DFT results

- AcBiTiO6 (actinium bismuth titanium oxide) in P-31c: DFT-r2SCAN NN Ti–O separation 1.97 Å, NN Bi–O separation 2.10 Å, NN Ac–O separation 2.55 Å
- Hf2ZrSnN (hafnium zirconium tin nitride) in Cmcm: DFT-r2SCAN σ_abs/V for a small spherical nanoparticle in water at λ = 400–700 nm 16 μm²/μm³, σ_abs/V for a small spherical nanoparticle in water at λ = 700–1350 nm 5.8 μm²/μm³
- CaNi2Ge2 (calcium nickel germanide) in I4/mmm: DFT-r2SCAN crystal density 6.15 g/cc, formation energy with respect to competing phases -43 meV/atom, atomisation energy per atom 4.39 eV/atom, DOS at E_F 0.59 per eV per atom
- SnF4 (tin fluoride) in I41md: DFT-r2SCAN lowest ω_opt(Γ) (< 0 if imaginary) 35.60 1/cm, average electronic part of the relative permittivity 2.271, orientationally averaged refractive index in the long-wavelength limit 1.507, optical anisotropy Δn (n_e − n_o) -0.050
- Sc2HfC2 (scandium hafnium carbide) in R-3m: DFT-r2SCAN N(E_F) with SOC 0.41 per eV per atom, E_coh with spin-orbit coupling 6.63 eV/atom
- YScPdCu intermetallic in Amm2: DFT-r2SCAN plasma frequency ω_p 3.79 eV, r.m.s. Fermi speed 4.23 ×10⁵ m/s, interconnect figure of merit ρλ 15.7 ×10⁻¹⁶ Ω m², lowest Drude plasma frequency 3.05 eV, maximum Drude plasma frequency 4.14 eV, ρ_0λ along the best axis 13.1 ×10⁻¹⁶ Ω m²
- ScOI in C2/m, atomically thin sheet, 2L: HSE06+D3 cleaving energy 0.16 J/m^2
- CuMg2AlSe4 in I-42m, Cu vacancy, in the growth that favours it most: r2SCAN with HSE06 band edges (remark: further charges may be stable) defect formation energy at mid-gap -0.04 eV
- Au2SCl2 in P-1: r2SCAN+rVV10 elastic constant C44 13.4 GPa, elastic constant C55 10.3 GPa, elastic constant C66 6.9 GPa, elastic constant C14 -9.4 GPa, elastic constant C15 2.3 GPa, elastic constant C16 -5.3 GPa
- MgH2P2O6·4H2O in P-1: r2SCAN+rVV10 and r2SCAN α_e 2.92, electron polaron binding energy 255 meV, electron polaron mass 1.8 m0, Fröhlich coupling constant α for holes 6.20, average energy of the polar longitudinal-optic modes 84 meV
- HfPt5Au2 intermetallic in I4/mmm: DFT-r2SCAN mean Bader effective charge Q_B of Hf 2.02 e, mean Bader effective charge Q_B of Pt -0.40 e, mean Bader effective charge Q_B of Au -0.01 e
- Ba2Sc2P2O in I4/mmm: r2SCAN+rVV10 μ_0M 0.045 T, spin polarization at the Fermi level -10 %